Formula, Space group, Functional, Remark, Result
TlVBr6, F-43m, hybrid DFT (HSE06), -, unit-cell volume 1120 Å³; number of formula units Z 4; volume per atom 35.01 Å³
Ag4NiO3, C2/c, PBE+U, -, unit-cell volume (32 atoms) 488.0 Å³
scandium indium nitride (ScInN2), #166, DFT (PBEsol), -, unit-cell volume (hexagonal axes) 142.1 Å³; number of formula units Z 3; volume per atom 11.84 Å³
B2 PdAl, Pm-3m, DFT (LDA), -, unit-cell volume (2 atoms) 27.58 Å³; volume per atom 13.79 Å³
YZr2Co9 intermetallic, #166, DFT (r2SCAN), -, unit-cell volume (hexagonal axes) 495.0 Å³; number of atoms in the cell 36
Ti3Zn2Ga, P4/mmm, r2SCAN+SOC, -, unit-cell volume (Z = 1) 91.51 Å³
CaYRhGa intermetallic, #38, DFT (r2SCAN), -, unit-cell volume 186.1 Å³; number of formula units Z 2; volume per atom 23.26 Å³
iron nitride (Fe3N2), #139, hybrid DFT (HSE06), not the ground state, unit-cell volume (Z = 2) 104.4 Å³
K2HfH4F2, Amm2, DFT (r2SCAN), -, unit-cell volume (Z = 2) 226.1 Å³
ammonium chloride phase III, -, DFT (PBEsol), -, unit-cell volume 54.12 Å³; number of formula units Z 1; volume per atom 9.020 Å³
Mo6B5, Amm2, DFT (PBEsol), -, unit-cell volume (22 atoms) 238.3 Å³
orthorhombic strontium stannate, #62, MACE-MPA-0+D3(BJ) (machine-learned potential), -, unit-cell volume 268.9 Å³; number of atoms in the cell 20
silver zinc tin oxide (Ag2ZnSnO4), #164, DFT (LDA), -, unit-cell volume (Z = 1) 107.4 Å³; volume per atom 13.43 Å³
sodium copper gold chloride (NaCu2AuCl8), #10, r2SCAN+rVV10, -, unit-cell volume (Z = 1) 279.1 Å³; volume per atom 23.26 Å³
MoAsBr, R3m, PET-MAD-S 1.6+D3(BJ) (machine-learned potential), -, unit-cell volume (hexagonal axes) 184.8 Å³; number of formula units Z 3; volume per atom 20.53 Å³
BiSb3, R-3m, DFT (r2SCAN), -, unit-cell volume (hexagonal axes) 799.2 Å³; number of formula units Z 6
HfSn3O8, Pm, DFT (PBE), -, unit-cell volume 225.3 Å³; number of atoms in the cell 12
Ba2ZnAl, P4/mmm, hybrid DFT (HSE06), -, unit-cell volume (Z = 1) 142.4 Å³
HfPdSn intermetallic, #63, DFT (r2SCAN), -, unit-cell volume (12 atoms) 226.7 Å³
ScV3Ru4 intermetallic, #123, hybrid DFT (HSE06), -, unit-cell volume 110.0 Å³; number of atoms in the cell 8; volume per atom 13.75 Å³
Ta3Nb intermetallic, #225, DFT (PBEsol), -, unit-cell volume 281.9 Å³; number of formula units Z 4
CuAsTe, #31, DFT (PBEsol), -, unit-cell volume (Z = 2) 123.3 Å³
Zr5Cu2Zn intermetallic, #139, DFT (PBEsol), -, unit-cell volume 290.4 Å³; number of formula units Z 2
LaYNb4Ru6 intermetallic, #139, r2SCAN+SOC, -, unit-cell volume (24 atoms) 423.7 Å³; volume per atom 17.65 Å³